Simulation summary

CsAu2F3 (Immm) was studied in LDA, where its ΔEf equals -1.2 eV atom⁻¹. Within HSE06, ordered GaAs₀.₈Sb₀.₂ (R-3m) (remark: doubtful: it includes the strain energy of another functional's geometry) is found to have a ΔEf of 0.0 eV atom⁻¹. YScTi (I4mm) was studied in optB88-vdW, where its ΔEf equals 0.2 eV atom⁻¹. Cs2MgHg2Te4 (C2/m) was studied in r2SCAN+rVV10, where its ΔEf equals -0.8 eV atom⁻¹. Within r2SCAN+SOC, B2 ZrZn is found to have a ΔEf of -0.3 eV atom⁻¹. ZrAgSi (P-6m2) was studied in r²SCAN, where its ΔEf equals -0.3 eV atom⁻¹. Within rev-vdW-DF2, GaB₂N₂As (Fmm2) is found to have a ΔEf of -0.3 eV atom⁻¹. Within r²SCAN, HoMn₂ (Fd-3m) is found to have a ΔEf of -0.1 eV atom⁻¹. Within r²SCAN, V₂MnIr₉ (P4/mmm) (remark: not the ground state) is found to have a ΔEf of -0.5 eV atom⁻¹. MgPbSSe (P-6m2) was studied in MS2 (remark: doubtful: it includes the strain energy of another functional's geometry), where its ΔEf equals -0.9 eV atom⁻¹. TlMgBr₃ (Pnma) was studied in r2SCAN+rVV10, where its ΔEf equals -1.4 eV atom⁻¹. Within r2SCAN+U, Pt₂CrTiO₆ (Cmmm) is found to have a ΔEf of -1.7 eV atom⁻¹. Within AM05, LaPdAu2 (R3m) is found to have a ΔEf of -0.6 eV atom⁻¹. Sc₃InSe₄ (Pm) was studied in r2SCAN+rVV10, where its ΔEf equals -1.7 eV atom⁻¹. K₂Sc₆S₉ (P-31m) was studied in r²SCAN, where its ΔEf equals -2.1 eV atom⁻¹. Within r²SCAN, Y₆AuIn₅ (Cmmm) is found to have a ΔEf of -0.6 eV atom⁻¹. BaSnO₃ (R-3m) was studied in LDA, where its ΔEf equals -2.5 eV atom⁻¹. Ga₄Al₃P₇ (R3m) was studied in LDA (remark: doubtful: it includes the strain energy of another functional's geometry), where its ΔEf equals -0.5 eV atom⁻¹. Within LDA, FeCo₄Pt₆Ni (Pmm2) (remark: doubtful: it includes the strain energy of another functional's geometry) is found to have a ΔEf of -0.1 eV atom⁻¹. Within r2SCAN+U, Cs2Ni2W3O12 (P213) is found to have a ΔEf of -2.1 eV atom⁻¹. MgSeO₄ (Cmcm) was studied in r2SCAN+rVV10, where its ΔEf equals -1.6 eV atom⁻¹. When MgSeO4 (phase not stated) is measured, the formation enthalpy is -968.51 kJ/mol (298 K). MgCr₃Pd₁₂ (P4/mmm) was studied in r²SCAN, where its ΔEf equals -0.2 eV atom⁻¹. Ti2AlC MAX phase (P63/mmc) was studied in PBEsol, where its ΔEf equals -0.8 eV atom⁻¹. Within PBEsol, SrBaAgBi (F-43m) is found to have a ΔEf of -0.6 eV atom⁻¹. Within MACE-MPA-0 (machine-learned potential), NiCu₂Al₄ (I4/mmm) is found to have a ΔEf of -0.3 eV atom⁻¹. ZrTiNi2Ge4 (P4mm) was studied in r²SCAN, where its ΔEf equals -0.5 eV atom⁻¹. Cu₂Mn(PO₄)₂ (P1) was studied in r2SCAN+U, where its ΔEf equals -2.0 eV atom⁻¹. Tl2US2F2 (C2/m) was studied in r2SCAN+rVV10, where its ΔEf equals -1.9 eV atom⁻¹. Within r2SCAN+U, TlPuSn₂I₈ (P2/m) is found to have a ΔEf of -0.8 eV atom⁻¹. Within HSE06, TiNb₃C₄ (Pmm2) is found to have a ΔEf of -0.4 eV atom⁻¹. Within PBEsol, V₂Bi₅O₁₂ (C2/m) (FM ordering) is found to have a ΔEf of -1.7 eV atom⁻¹. Within revTPSS, Mn₃GeC (R-3m) is found to have a ΔEf of -0.2 eV atom⁻¹.